Cs3Co4O8 (Cm, #8) was studied in r²SCAN+U, where its volume of the conventional unit cell (Z = 2) equals 612.3 Å³.